Computed values

r²SCAN gives CuTe in P63/mmc a cell volume V of 299.3 Å³, a number of formula units Z of 6 and a volume per atom of 24.95 Å³.

r²SCAN gives Y2FeC2 (yttrium iron carbide) in C2/m, #12 (remark: doubtful) a cell volume V (20 atoms) of 317.7 Å³.

PET-MAD-S 1.6 (machine-learned potential) predicts that matlockite (PbFCl) has a cell volume V (6 atoms) of 123.0 Å³.

PET-OMAD-S (machine-learned potential) predicts that L10 AgPd in P4/mmm, #123 has a cell volume V (2 atoms) of 30.99 Å³.